Calculated properties

Ba2AuInO4 (P4/mmm), electrons / HSE06 with spin–orbit coupling / Seebeck coefficient S at T = 600 K and doping concentration 1e+18 cm⁻³ -647 uV/K / Seebeck coefficient S at T = 600 K and doping concentration 1e+19 cm⁻³ -449 uV/K / Seebeck coefficient S at T = 600 K and doping concentration 1e+20 cm⁻³ -256 uV/K / Seebeck coefficient S at T = 600 K and doping concentration 1e+21 cm⁻³ -91 uV/K
hexagonal SrNb4O11 (P6_322, no. 182), positive charge carriers (holes) / r2SCAN with spin–orbit coupling / Seebeck coefficient S at T = 600 K and doping concentration 1e+18 cm⁻³ 780 uV/K / Seebeck coefficient S at T = 600 K and doping concentration 1e+19 cm⁻³ 582 uV/K / Seebeck coefficient S at T = 600 K and doping concentration 1e+20 cm⁻³ 386 uV/K / Seebeck coefficient S at T = 600 K and doping concentration 1e+21 cm⁻³ 200 uV/K
orthorhombic NbO2F (Ima2, no. 46), conduction electrons / HSE06 with spin–orbit coupling / Seebeck coefficient S at T = 600 K and doping concentration 1e+18 cm⁻³ -660 uV/K / Seebeck coefficient S at T = 600 K and doping concentration 1e+19 cm⁻³ -462 uV/K / Seebeck coefficient S at T = 600 K and doping concentration 1e+20 cm⁻³ -264 uV/K / Seebeck coefficient S at T = 600 K and doping concentration 1e+21 cm⁻³ -82 uV/K
cubic ZnSe (Fm-3m, no. 225), positive charge carriers (holes) / HSE06 with spin–orbit coupling / Seebeck coefficient S at T = 600 K and doping concentration 1e+18 cm⁻³ 48 uV/K / Seebeck coefficient S at T = 600 K and doping concentration 1e+19 cm⁻³ 50 uV/K / Seebeck coefficient S at T = 600 K and doping concentration 1e+20 cm⁻³ 66 uV/K / Seebeck coefficient S at T = 600 K and doping concentration 1e+21 cm⁻³ 114 uV/K
hexagonal BaAu2 (P6/mmm, no. 191), positive charge carriers (holes) / r2SCAN with spin–orbit coupling (remark: The undoped crystal's own electrons and holes change the coefficient by 10 μV/K or more up to 10²¹ per cm³ at 300 K, up to 10²¹ at 600 K and up to 10²¹ at 900 K, and the second set's often at heavier doping and lower temperature too. Those values, of which some even have their sign reversed, hang on the overlap, and on giving electrons and holes the same relaxation time. r2SCAN can close a real gap. HSE06 gives these bands no gap) / Seebeck coefficient S at T = 600 K and doping concentration 1e+18 cm⁻³ -13 uV/K / Seebeck coefficient S at T = 600 K and doping concentration 1e+19 cm⁻³ -13 uV/K / Seebeck coefficient S at T = 600 K and doping concentration 1e+20 cm⁻³ -13 uV/K / Seebeck coefficient S at T = 600 K and doping concentration 1e+21 cm⁻³ -12 uV/K
Zr2FePdSb2 (I-42d), electrons / HSE06 with spin–orbit coupling / Seebeck coefficient S at T = 600 K and doping concentration 1e+18 cm⁻³ -626 uV/K / Seebeck coefficient S at T = 600 K and doping concentration 1e+19 cm⁻³ -428 uV/K / Seebeck coefficient S at T = 600 K and doping concentration 1e+20 cm⁻³ -238 uV/K / Seebeck coefficient S at T = 600 K and doping concentration 1e+21 cm⁻³ -95 uV/K
orthorhombic MgGaRhO4 (Imma, no. 74), conduction electrons / HSE06 with spin–orbit coupling / Seebeck coefficient S at T = 600 K and doping concentration 1e+18 cm⁻³ -509 uV/K / Seebeck coefficient S at T = 600 K and doping concentration 1e+19 cm⁻³ -314 uV/K / Seebeck coefficient S at T = 600 K and doping concentration 1e+20 cm⁻³ -145 uV/K / Seebeck coefficient S at T = 600 K and doping concentration 1e+21 cm⁻³ -91 uV/K
α-BaHf(PO4)2, positive charge carriers (holes) / HSE06 with spin–orbit coupling / Seebeck coefficient S at T = 600 K and doping concentration 1e+18 cm⁻³ 790 uV/K / Seebeck coefficient S at T = 600 K and doping concentration 1e+19 cm⁻³ 592 uV/K / Seebeck coefficient S at T = 600 K and doping concentration 1e+20 cm⁻³ 394 uV/K / Seebeck coefficient S at T = 600 K and doping concentration 1e+21 cm⁻³ 198 uV/K
BaBiO2(NO3) (Cm), electrons / r2SCAN with spin–orbit coupling / Seebeck coefficient S at T = 600 K and doping concentration 1e+18 cm⁻³ -726 uV/K / Seebeck coefficient S at T = 600 K and doping concentration 1e+19 cm⁻³ -527 uV/K / Seebeck coefficient S at T = 600 K and doping concentration 1e+20 cm⁻³ -329 uV/K / Seebeck coefficient S at T = 600 K and doping concentration 1e+21 cm⁻³ -130 uV/K
3R-MoSe2 (R3m, no. 160), conduction electrons / HSE06 with spin–orbit coupling / Seebeck coefficient S at T = 600 K and doping concentration 1e+18 cm⁻³ -704 uV/K / Seebeck coefficient S at T = 600 K and doping concentration 1e+19 cm⁻³ -506 uV/K / Seebeck coefficient S at T = 600 K and doping concentration 1e+20 cm⁻³ -313 uV/K / Seebeck coefficient S at T = 600 K and doping concentration 1e+21 cm⁻³ -143 uV/K
monoclinic CdGeAsP (Cc, no. 9), conduction electrons / r2SCAN with spin–orbit coupling (remark: The undoped crystal's own electrons and holes change the coefficient by 10 μV/K or more up to 10¹⁸ per cm³ at 900 K, and the second set's often at heavier doping and lower temperature too. Those values hang on the gap, and on giving electrons and holes the same relaxation time. r2SCAN usually makes a gap too narrow. HSE06 gives these bands a gap of 1.06 eV) / Seebeck coefficient S at T = 600 K and doping concentration 1e+18 cm⁻³ -242 uV/K / Seebeck coefficient S at T = 600 K and doping concentration 1e+19 cm⁻³ -97 uV/K
tetragonal Sr3GeO5 (P4/ncc, no. 130), conduction electrons / HSE06 with spin–orbit coupling / Seebeck coefficient S at T = 600 K and doping concentration 1e+18 cm⁻³ -464 uV/K / Seebeck coefficient S at T = 600 K and doping concentration 1e+19 cm⁻³ -270 uV/K / Seebeck coefficient S at T = 600 K and doping concentration 1e+20 cm⁻³ -104 uV/K
hexagonal YbCdSn (P-62m, no. 189), positive charge carriers (holes) / r2SCAN with spin–orbit coupling (remark: The undoped crystal's own electrons and holes change the coefficient by 10 μV/K or more up to 10²¹ per cm³ at 300 K, up to 10²¹ at 600 K and up to 10²¹ at 900 K, and the second set's often at heavier doping and lower temperature too. Those values, of which some even have their sign reversed, hang on the overlap, and on giving electrons and holes the same relaxation time. r2SCAN can close a real gap) / Seebeck coefficient S at T = 600 K and doping concentration 1e+18 cm⁻³ -127 uV/K / Seebeck coefficient S at T = 600 K and doping concentration 1e+19 cm⁻³ -127 uV/K / Seebeck coefficient S at T = 600 K and doping concentration 1e+20 cm⁻³ -129 uV/K / Seebeck coefficient S at T = 600 K and doping concentration 1e+21 cm⁻³ -144 uV/K
orthorhombic SiNF (Pmn2_1, no. 31), positive charge carriers (holes) / r2SCAN with spin–orbit coupling / Seebeck coefficient S at T = 600 K and doping concentration 1e+18 cm⁻³ 701 uV/K / Seebeck coefficient S at T = 600 K and doping concentration 1e+19 cm⁻³ 503 uV/K / Seebeck coefficient S at T = 600 K and doping concentration 1e+20 cm⁻³ 308 uV/K / Seebeck coefficient S at T = 600 K and doping concentration 1e+21 cm⁻³ 136 uV/K
tetragonal Ag2HgSiSe4 (I-42m, no. 121), positive charge carriers (holes) / HSE06 with spin–orbit coupling / Seebeck coefficient S at T = 600 K and doping concentration 1e+18 cm⁻³ 682 uV/K / Seebeck coefficient S at T = 600 K and doping concentration 1e+19 cm⁻³ 484 uV/K / Seebeck coefficient S at T = 600 K and doping concentration 1e+20 cm⁻³ 290 uV/K / Seebeck coefficient S at T = 600 K and doping concentration 1e+21 cm⁻³ 124 uV/K
triclinic C8H8O4Zn (P-1, no. 2), conduction electrons / HSE06 with spin–orbit coupling / Seebeck coefficient S at T = 600 K and doping concentration 1e+18 cm⁻³ -620 uV/K / Seebeck coefficient S at T = 600 K and doping concentration 1e+19 cm⁻³ -422 uV/K / Seebeck coefficient S at T = 600 K and doping concentration 1e+20 cm⁻³ -225 uV/K / Seebeck coefficient S at T = 600 K and doping concentration 1e+21 cm⁻³ -43 uV/K
tetragonal GaAlP2 (P-4m2, no. 115), positive charge carriers (holes) / r2SCAN with spin–orbit coupling / Seebeck coefficient S at T = 600 K and doping concentration 1e+18 cm⁻³ 656 uV/K / Seebeck coefficient S at T = 600 K and doping concentration 1e+19 cm⁻³ 459 uV/K / Seebeck coefficient S at T = 600 K and doping concentration 1e+20 cm⁻³ 266 uV/K / Seebeck coefficient S at T = 600 K and doping concentration 1e+21 cm⁻³ 99 uV/K
Ca2ScTaO6 (P21/c), electrons / HSE06 with spin–orbit coupling / Seebeck coefficient S at T = 600 K and doping concentration 1e+18 cm⁻³ -641 uV/K / Seebeck coefficient S at T = 600 K and doping concentration 1e+19 cm⁻³ -445 uV/K / Seebeck coefficient S at T = 600 K and doping concentration 1e+20 cm⁻³ -266 uV/K / Seebeck coefficient S at T = 600 K and doping concentration 1e+21 cm⁻³ -137 uV/K
tetragonal ThGeO4 (I4_1/amd, no. 141), positive charge carriers (holes) / r2SCAN with spin–orbit coupling / Seebeck coefficient S at T = 600 K and doping concentration 1e+18 cm⁻³ 797 uV/K / Seebeck coefficient S at T = 600 K and doping concentration 1e+19 cm⁻³ 599 uV/K / Seebeck coefficient S at T = 600 K and doping concentration 1e+20 cm⁻³ 400 uV/K / Seebeck coefficient S at T = 600 K and doping concentration 1e+21 cm⁻³ 202 uV/K
monoclinic La2HfO5 (C2/c, no. 15), conduction electrons / HSE06 with spin–orbit coupling / Seebeck coefficient S at T = 600 K and doping concentration 1e+18 cm⁻³ -552 uV/K / Seebeck coefficient S at T = 600 K and doping concentration 1e+19 cm⁻³ -355 uV/K / Seebeck coefficient S at T = 600 K and doping concentration 1e+20 cm⁻³ -170 uV/K / Seebeck coefficient S at T = 600 K and doping concentration 1e+21 cm⁻³ -50 uV/K
parkerite-type Pd3Bi2Se2, positive charge carriers (holes) / r2SCAN with spin–orbit coupling (remark: The undoped crystal's own electrons and holes change the coefficient by 10 μV/K or more up to 10²¹ per cm³ at 300 K, up to 10²¹ at 600 K and up to 10²¹ at 900 K, and the second set's often at heavier doping and lower temperature too. Those values, of which some even have their sign reversed, hang on the overlap, and on giving electrons and holes the same relaxation time. r2SCAN can close a real gap. HSE06 gives these bands no gap) / Seebeck coefficient S at T = 600 K and doping concentration 1e+18 cm⁻³ -11 uV/K / Seebeck coefficient S at T = 600 K and doping concentration 1e+19 cm⁻³ -11 uV/K / Seebeck coefficient S at T = 600 K and doping concentration 1e+20 cm⁻³ -11 uV/K / Seebeck coefficient S at T = 600 K and doping concentration 1e+21 cm⁻³ -17 uV/K
InNb3O9 (P21), electrons / HSE06 with spin–orbit coupling / Seebeck coefficient S at T = 600 K and doping concentration 1e+18 cm⁻³ -612 uV/K / Seebeck coefficient S at T = 600 K and doping concentration 1e+19 cm⁻³ -414 uV/K / Seebeck coefficient S at T = 600 K and doping concentration 1e+20 cm⁻³ -225 uV/K / Seebeck coefficient S at T = 600 K and doping concentration 1e+21 cm⁻³ -84 uV/K
orthorhombic PtSiSb (Pbca, no. 61), conduction electrons / HSE06 with spin–orbit coupling / Seebeck coefficient S at T = 600 K and doping concentration 1e+18 cm⁻³ 59 uV/K / Seebeck coefficient S at T = 600 K and doping concentration 1e+19 cm⁻³ -318 uV/K / Seebeck coefficient S at T = 600 K and doping concentration 1e+20 cm⁻³ -176 uV/K / Seebeck coefficient S at T = 600 K and doping concentration 1e+21 cm⁻³ -83 uV/K
K6MgO4 (P63mc), holes / HSE06 with spin–orbit coupling / Seebeck coefficient S at T = 600 K and doping concentration 1e+18 cm⁻³ 739 uV/K / Seebeck coefficient S at T = 600 K and doping concentration 1e+19 cm⁻³ 541 uV/K / Seebeck coefficient S at T = 600 K and doping concentration 1e+20 cm⁻³ 343 uV/K / Seebeck coefficient S at T = 600 K and doping concentration 1e+21 cm⁻³ 156 uV/K